Q: What does LDA give for the (11-20) facet of hexagonal diamond silicon (11.4 Å film, hydrogen-capped)?
A: The surface electron affinity χ is 3.72 eV.

Q: What does PBE+D3(BJ) give for the (11-20) facet of hexagonal CdCaAsBr (P-6m2, hexagonal) (9.6 Å film)?
A: The surface electron affinity χ is 2.98 eV.

Task: estimate the PBE result for a film with its surfaces parallel to the (11-20) planes of Bi<sub>2</sub>Mg<sub>2</sub>Ca (about 10 Å thick, with As for the outermost Bi).
Answer: electron affinity χ 3.24 eV

Q: What does LDA give for the (010) facet of orthorhombic lanthanum sulfide (La<sub>2</sub>S<sub>3</sub>) (Pnma, orthorhombic) (6.1 Å film)?
A: The surface electron affinity χ is 3.47 eV.

Task: estimate the r2SCAN result for the (111) facet of antifluorite potassium sulfide (8.5 Å film).
Answer: surface electron affinity χ 0.81 eV

Q: What does HSE06@PBE give for the (100) facet of perovskite magnesium metagermanate (7.7 Å film)?
A: The surface electron affinity χ is 4.19 eV.

Task: estimate the r2SCAN result for the (100) surface of PbSn4Se5 (I4/mmm) (4.2 Å film).
Answer: surface electron affinity χ 3.48 eV

Task: estimate the HSE06@PBE result for the (100) surface of CdHgZnTe3 (Imm2) (9.0 Å film).
Answer: surface electron affinity χ 3.73 eV

Task: estimate the PBE+D4 result for a nanosheet of GaInSeTe (two layers, parallel, Se over Te) (remark: doubtful).
Answer: electron affinity χ 3.71 eV

Q: What does PBE give for the (0001) surface of InCu3O2 (R-3m) (13.1 Å film)?
A: The surface electron affinity χ is 3.88 eV.

Task: estimate the PW91 result for a nanosheet of tungsten ditelluride (WTe<sub>2</sub>) (-0.8% uniaxial strain in its plane, at right angles to a shortest lattice vector).
Answer: electron affinity χ 3.68 eV

Task: estimate the PBE result for the (10-10) facet of hexagonal TiSiC<sub>2</sub> (P6<sub>3</sub>mc, hexagonal) (8.3 Å film).
Answer: surface electron affinity χ 2.88 eV

Task: estimate the PBEsol result for the (010) surface of In2GaAlP4 (Cm) (4.0 Å film).
Answer: surface electron affinity χ 3.81 eV

Q: What does rSCAN give for the (100) surface of HfO2 (P42/nmc) (3.6 Å film)?
A: The surface electron affinity χ is 2.05 eV.
Measurements on HfO2 (phase not stated) find a surface electron affinity of 2.5 eV.

Task: estimate the PBE result for the (10-10) facet of CsNiCl3-type cesium cadmium bromide (20.5 Å film).
Answer: surface electron affinity χ 2.86 eV

Task: estimate the PBEsol result for the (110) facet of rock-salt silver chloride (Fm-3m, cubic) (21.2 Å film).
Answer: surface electron affinity χ 4.68 eV
Experimentally, AgCl (Fm-3m) has a surface electron affinity of 3 eV.

Q: What does LDA give for a nanosheet of orthorhombic antimony selenide (Sb<sub>2</sub>Se<sub>3</sub>) (Pnma, orthorhombic) (2 layers)?
A: The surface electron affinity χ is 4.46 eV.
Measurements on Sb2Se3 (Pnma) find a surface electron affinity of 4.15 eV.

Task: estimate the r2SCAN result for the (010) surface of brookite TiO2 (Pbca) (4.6 Å film).
Answer: surface electron affinity χ 4.77 eV
In experiments on TiO2 (rutile, P42/mnm), the surface electron affinity is 4 eV.

Q: What does PBE+D3(BJ) give for a nanosheet of rhombohedral GaInSSe (R3m, rhombohedral) (3 layers) (remark: doubtful)?
A: The surface electron affinity χ is 4.03 eV.

Task: estimate the HSE06@PBE result for the (001) facet of reidite (zirconium silicate) (10.6 Å film).
Answer: surface electron affinity χ 2.58 eV

Task: estimate the HSE06@PBE result for the (10-10) facet of trigonal Al<sub>6</sub>SbAs<sub>5</sub> (P31m, trigonal) (6.1 Å film).
Answer: surface electron affinity χ 4.25 eV

Task: estimate the LDA result for the (001) surface of Li2PtF6 (P42/mnm) (18.3 Å film).
Answer: surface electron affinity χ 4.53 eV

Q: What does PBE give for the (11-20) facet of trigonal AlInPSb (P3m1, trigonal) (6.4 Å film)?
A: The surface electron affinity χ is 4.59 eV.

Task: estimate the r²SCAN+D4 result for the (100) surface of KAgTe (P4/nmm) (9.4 Å film).
Answer: surface electron affinity χ 2.28 eV